Simulation summary

crystal	symmetry	theory	calculated bandgap [eV]	experiment
EuAl2C2	P-3m1	GGA-PBE	0.00	-
CuAcS2	Cmc21, No. 36	HSE	1.01	-
AlAcSrO4	I4mm, No. 107	an optimally tuned hybrid with spin-orbit coupling	5.49	-
Al	Fm-3m	vdW-DF	0.00	band gap = 0 eV (a metal, no gap)